First-principles data

Compound  Symmetry  Functional  Result
AgCuS6  C2/m  rev-vdW-DF2  unit-cell volume 335.4 Å³; number of atoms in the cell 16; volume per atom 20.96 Å³
YSF  P-6m2  DFT-LDA  unit-cell volume (Z = 1) 47.70 Å³
Fe5Al2C3  R-3m  r²SCAN  unit-cell volume (hexagonal axes, Z = 3) 305.1 Å³; volume per atom 10.17 Å³
Bi5SbTe6  P3m1  DFT-LDA  unit-cell volume (Z = 1) 393.5 Å³
SnGe5Te7  Cmc21  r2SCAN+rVV10  unit-cell volume 1449 Å³; number of formula units Z 4
Ti2CoIr2CuIn2  P-4m2  r²SCAN  unit-cell volume (Z = 1) 122.5 Å³
Co4Al4SiGe3  I4mm  GGA-PBEsol  unit-cell volume 327.7 Å³; number of formula units Z 2
CuZn  Fd-3m  GGA-PBEsol  unit-cell volume 198.3 Å³; number of formula units Z 8; volume per atom 12.40 Å³